PBEsol+Gutzwiller run on V6Mo5Rh in Immm, #71 finished: ratio of the Gutzwiller effective mass to the band mass = 1.08, Sommerfeld coefficient γ per formula unit in the Gutzwiller approximation = 17.8 mJ/(mol K²), r.m.s. on-site magnetic moment per Cartesian component at the largest-moment site (Gutzwiller method) = 1.74 μ_B